First-principles data

Crystal & Symmetry & Case & experimental value & Theory & Result \\
\hline
hexagonal TiB2 & P6/mmm & at the lattice parameters of MgB2 & unstrained TiB2 (P6/mmm): band gap 0 eV (a metal, no gap) & revPBE & calculated band gap 0.00 eV \\
tetragonal ZrOS & P4/nmm & - & - & r2SCAN+rVV10 & calculated minimum direct band gap 1.14 eV \\